Simulation summary

Task: estimate the r²SCAN+rVV10 shifted to the HSE06 gap result for In$_4$Te$_3$ in Pnnm.
Answer: calculated onset above band gap 0.04 eV, onset of direct absorption at 10 per μm 1.41 eV, direct absorption at 589 nm 34 per μm and efficiency of an ideal solar cell 0.5 μm thick by direct absorption 12.4 %

Task: estimate the r²SCAN+rVV10 result for C$_4$H$_{10}$CdN$_6$OS$_2$ in P2/c.
Answer: hole mass (along b) 0.84 m_e and hole mass (at 2° from c) 18 m_e

Q: What does HSE06 hybrid DFT give for Ca$_3$Mo$_2$Si$_4$O$_{14}$ in C2/c?
A: The calculated band gap is 3.20 eV.

Task: estimate the r²SCAN+rVV10 result for Pb6Se5 in C2/m.
Answer: mean Bader basin volume (Pb) 29.0 Å³ and mean Bader basin volume (Se) 31.0 Å³

Task: estimate the r²SCAN+rVV10 result for Tl$_2$GeCl$_4$ in I4/mmm.
Answer: energy above hull 64 meV/atom, cohesive energy 3.07 eV/atom, density 5.01 g/cm³ and formation energy with spin-orbit coupling -1.015 eV/atom

Task: estimate the r²SCAN+U shifted to the HSE06 gap result for Ba2LaWO6 in P21/c.
Answer: calculated onset above band gap 0.64 eV, onset of direct absorption at 10 per μm 1.64 eV, direct absorption at 589 nm 0.12 per μm and efficiency of an ideal solar cell 0.5 μm thick by direct absorption 10.2 %

Q: What does r2SCAN meta-GGA give for η-AuSn$_4$ in Ccce (+3% uniaxial strain along [100])?
A: The density of states within about 0.2 eV of the Fermi level is 0.428 states/eV per atom and the uniaxial stress, positive in tension is 1.532 GPa.

Task: estimate the r²SCAN with HSE06 band edges result for Ga vacancy in GaAl3As4 in P-43m (in the growth that favours it most).
Answer: formation energy with Fermi level at valence band top (charge +3) 2.08 eV, formation energy with Fermi level at valence band top (charge +2) 2.69 eV, formation energy with Fermi level at valence band top (charge 0) 3.41 eV, formation energy with Fermi level at valence band top (charge -1) 3.98 eV, formation energy with Fermi level at valence band top (charge -2) 4.93 eV and formation energy with Fermi level at valence band top (charge -3) 6.16 eV

Task: estimate the HSE06 hybrid DFT result for CsPb2MnBr8 in P-1.
Answer: calculated gap of one spin 3.94 eV

Q: What does r2SCAN meta-GGA give for Ca$_2$Co$_3$As$_4$ in P$\bar{4}$m2?
A: The states at the Fermi level per eV per atom of its element (Ca 3d) is 0.24, the states at the Fermi level per eV per atom of its element (Co 3d) is 0.80, the states at the Fermi level per eV per atom of its element (As 4s) is 0.033 and the states at the Fermi level per eV per atom of its element (As 4p) is 0.28.

Task: estimate the DFT (PBEsol) result for TiTa$_2$Nb$_2$N$_6$ in C2/m.
Answer: volume 10.7 Å³/atom

Task: estimate the r²SCAN+rVV10 result for Sn2TeAt2 in R-3m.
Answer: electron mass (in the ab plane) 0.16 m_e and electron mass (along c) 0.38 m_e

Task: estimate the HSEsol result for GaB2P2Sb in P3m1.
Answer: calculated band gap 0.84 eV

Task: estimate the HISS result for a (10-11) film of Fr$_2$BiF$_6$ (about 8 Å thick (on the ordered crystal's own axes)).
Answer: work function 6.76 eV

Task: estimate the r2SCAN meta-GGA result for CaGa$_2$O$_4$ in Pna2$_1$ (at 600 K).
Answer: cubic forces at classical thermal displacements percent of harmonic 24, four phonon percent of heat carrying phonons scattering 24 and tunnelling percent of conductivity 59

Task: estimate the r2SCAN meta-GGA result for YPt4GaAl2 in R-3m.
Answer: permittivity at 633 nm (ε1) -10 and permittivity at 633 nm (ε2) 22